Calculated properties

C4HfMo2Nb [Pmm2, orthorhombic]; PET-OMAD-S (machine-learned potential) (remark: without LO-TO splitting); highest phonon wavenumber at q = 0 (without LO–TO splitting): 667 cm⁻¹
AgBiCa [F-43m, cubic]; DFT (r2SCAN) (remark: without LO-TO splitting); highest phonon wavenumber at q = 0 (without LO–TO splitting): 166 cm⁻¹
HfP2Pd2 [P-3m1, trigonal]; SevenNet-0 (machine-learned potential) (remark: without LO-TO splitting); highest phonon wavenumber at q = 0 (without LO–TO splitting): 287 cm⁻¹
Au3Br6CsNa2 [C2/m, monoclinic]; DFT (PBEsol) (remark: without LO-TO splitting); highest phonon wavenumber at q = 0 (without LO–TO splitting): 257 cm⁻¹
Pb3SSe4Sn2 [I4/mmm, tetragonal]; DFT (PBEsol) (remark: without LO-TO splitting); highest phonon wavenumber at q = 0 (without LO–TO splitting): 154 cm⁻¹
FeMgO7P2 [P-1, triclinic]; r2SCAN+U (remark: without LO-TO splitting); highest phonon wavenumber at q = 0 (without LO–TO splitting): 1171 cm⁻¹
AlAs4B3 [R3m, rhombohedral]; MACE-MPA-0 (machine-learned potential) (remark: without LO-TO splitting); highest phonon wavenumber at q = 0 (without LO–TO splitting): 499 cm⁻¹
CSnV2 MAX phase [P63/mmc, hexagonal]; PET-MAD-S 1.6 (machine-learned potential) (remark: without LO-TO splitting); highest phonon wavenumber at q = 0 (without LO–TO splitting): 626 cm⁻¹